First-principles data

According to r2SCAN meta-GGA, Ti3WIr2 (Cmmm) has a plasma frequency ω_p of 3.12 eV, a square root of the mean-square Fermi velocity of 3.86 ×10⁵ m/s, a bulk resistivity × electron mean free path of 22.0 ×10⁻¹⁶ Ω m², an ω_p,min of 2.88 eV, a largest principal plasma frequency of 3.51 eV and a ρ_0λ along the best axis of 15.4 ×10⁻¹⁶ Ω m².
According to r2SCAN+U, Rb2NaMnF6 (I4/mmm) has a root-mean-square displacement of rubidium along the c axis at 298 K of 0.119 angstrom, a √⟨u_⊥c²⟩ of Rb at 298 K of 0.118 angstrom, a root-mean-square displacement of sodium along the c axis at 298 K of 0.100 angstrom, a √⟨u_⊥c²⟩ of Na at 298 K of 0.105 angstrom, a root-mean-square displacement of manganese along the c axis at 298 K of 0.087 angstrom and a √⟨u_⊥c²⟩ of Mn at 298 K of 0.084 angstrom.
According to r2SCAN+rVV10, Ba8Bi3PI4 (R-3m) has a calculated energy gap including spin-orbit interaction of 0.59 eV.
At the WC level, V3Al (P4/mmm) shows a volume per atom of 14 Å³ per atom.